DFT results

We ran r²SCAN+U on Sr2La3Co4FeO15 [R3m] and found that its electrons per atom (filled shells, La 5d) is 1.1, its band centre from the Fermi level (filled shells, La 5d) is -3.20 eV, its electrons per atom (filled shells, La 4f) is 0.2, its band centre from the Fermi level (filled shells, La 4f) is -2.21 eV, its electrons per atom (filled shells, Co 3d) is 6.9 and its band centre from the Fermi level (filled shells, Co 3d) is -3.76 eV. When Fmmm Rb2P3(111) on P63mc InN(11-20) is calculated with r²SCAN+rVV10, the work of separation is 0.58 J/m², the shortest distance across is 2.75 Å and the interface dipole is -2.01 eV. When a (10-11) slab of SrNiIrO6 [P312] is calculated with r²SCAN+U (remark: may be polar), the surface energy is 0.8 J/m². We ran r2SCAN meta-GGA on YCuIn [P-62m] and found that its mean linear thermal expansion (100 K) is 10.6 ppm/K, its mean linear thermal expansion (200 K) is 13.3 ppm/K, its mean linear thermal expansion (400 K) is 14.3 ppm/K and its mean linear thermal expansion (500 K) is 14.5 ppm/K. When WO2 [Fm-3m] is calculated with r²SCAN+U, the density is 11.78 g/cm³. In experiments on WO2 (P21/c), the density is 11.05 g/cm³. When a (100) slab of Zn3BeS4 [P-43m] (top layer a half layer of Zn, then 2 S) is calculated with r2SCAN meta-GGA, the tensile surface stress averaged over directions is -0.4 N/m. We ran DFT (PBEsol) on GaVO4 [Pnc2] and found that its bulk modulus is 192 GPa. We ran PBEsol+D3(BJ) on Al2B3N5 [I-4m2] (at a pressure of 2.5 GPa) and found that its calculated band gap is 2.4 eV.